Calculated properties

1. TaPt<sub>6</sub>Ge in No. 123: PET-MAD-S 1.6 (machine-learned potential) volume of the conventional unit cell (Z = 1) 124.1 Å³
2. CaBeO<sub>2</sub> in No. 152: r2SCAN+rVV10 volume of the conventional unit cell (12 atoms) 124.8 Å³
3. TaTiSiGe in No. 6: PBEsol volume of the conventional unit cell (8 atoms) 122.5 Å³
4. HfZrTi<sub>2</sub>Si<sub>8</sub> in No. 8: MACE-MPA-0 (machine-learned potential) volume of the conventional unit cell 368.6 Å³, number of formula units Z 2
5. LiPtIO<sub>6</sub> in No. 163: r²SCAN volume of the conventional unit cell (Z = 2) 211.1 Å³
6. monoclinic Al₄Bi₄GaInP₂ in Cm, #8: r²SCAN volume of the conventional unit cell (24 atoms) 687.2 Å³
7. AuSe in No. 12: r2SCAN+D4 volume of the conventional unit cell 191.8 Å³, number of formula units Z 4
8. Ge<sub>2</sub>InGaTe<sub>5</sub> in No. 156: rev-vdW-DF2 volume of the conventional unit cell 254.1 Å³, number of atoms in the cell 9
9. Rb<sub>3</sub>Fe<sub>2</sub>O<sub>6</sub> in No. 6: r2SCAN+U volume of the conventional unit cell (Z = 1) 200.9 Å³
10. KSb<sub>5</sub>O<sub>12</sub> in No. 8: r²SCAN volume of the conventional unit cell 546.8 Å³, number of atoms in the cell 36
11. CsNaMg<sub>2</sub>P<sub>2</sub> in No. 99: r²SCAN volume of the conventional unit cell 163.6 Å³, number of formula units Z 1
12. BaLaTi<sub>2</sub>S<sub>6</sub> in No. 187: r2SCAN+rVV10 volume of the conventional unit cell 211.9 Å³, number of formula units Z 1, volume per atom 21.19 Å³
13. Pb<sub>2</sub>CaMoO<sub>6</sub> in No. 225: PBEsol volume of the conventional unit cell 558.5 Å³, number of atoms in the cell 40
14. Sc<sub>2</sub>Ru<sub>6</sub>C in No. 225: r²SCAN volume of the conventional unit cell 503.4 Å³, number of formula units Z 4, volume per atom 13.98 Å³
15. La<sub>3</sub>Ni<sub>7</sub>B<sub>2</sub> in No. 166: r²SCAN volume of the conventional unit cell (hexagonal axes, Z = 3) 509.0 Å³
16. orthorhombic SiSe<sub>2</sub>: LAK volume of the conventional unit cell 360.2 Å³, number of atoms in the cell 12, volume per atom 30.02 Å³